Computed values

PBEsol run on tetragonal Cs2RbI3 (space group I4/mmm) finished: volume of the conventional unit cell (Z = 2) = 641.7 Å³
rVV10 run on monoclinic LaY3TeSe3At4 (space group Cm) (remark: doubtful: it relaxed to a cell whose proportions differ from the given one's by over 8%) finished: unit-cell volume = 897.5 Å³, number of atoms in the cell = 24
r2SCAN run on orthorhombic KB4CN3 (space group Cmcm) finished: unit cell volume (36 atoms) = 486.7 Å³, volume per atom = 13.52 Å³
r2SCAN run on Li3CaLaAu2Te2 (space group P4/nmm) finished: volume of the unit cell (18 atoms) = 412.9 Å³